{"formula": "Y2HfFe9", "sg": "R-3m, no. 166", "xc": "DFT (r2SCAN)", "density of states at the Fermi level [per eV per atom]": 0.60}
{"formula": "La6Ge3TeS2", "sg": "C2/m, no. 12", "xc": "r2SCAN+rVV10", "density of states at the Fermi level [per eV per atom]": 0.16}
{"formula": "Co2Ni", "sg": "Cmcm, no. 63", "xc": "DFT (r2SCAN)", "density of states at the Fermi level [per eV per atom]": 0.67}
{"formula": "Sc3Pd2AuIn3", "sg": "P-62m, no. 189", "xc": "DFT (r2SCAN)", "density of states at the Fermi level [per eV per atom]": 0.42}